* Mn₂Os₂O₇ (manganese osmium oxide) (space group I4₁22, no. 98): r²SCAN+U unit cell volume (Z = 4) 505.6 Å³
* Ag2 Cd1 S1 Te1 (space group P3m1, no. 156): B3PW91 unit cell volume (5 atoms) 124.7 Å³
* Mg3NbN3 (space group Cmcm): r²SCAN unit cell volume 367.4 Å³, number of atoms in the cell 28, volume per atom 13.12 Å³
* Hf-Nb compound HfNb₂ (space group P-6m2, no. 187): HSE06 unit cell volume 58.07 Å³, number of formula units Z 1, volume per atom 19.36 Å³